## AlGaHgNi3 (space group Pmmm, orthorhombic), -0.5% biaxial strain in the (001) plane
DFT-PBEsol results
V/N: 12.8 Å³ per atom

## BCaLiN2 (space group I-4m2, tetragonal)
DFT (LDA) results
V/N: 15.4 Å³ per atom